We ran r2SCAN meta-GGA on BiRhRuMg (No. 216) and found that its total spin moment is 0.00 μB per formula unit.

When Fe2PbO4 (No. 173) is calculated with r²SCAN+U, the net moment per formula unit is 0.00 μB.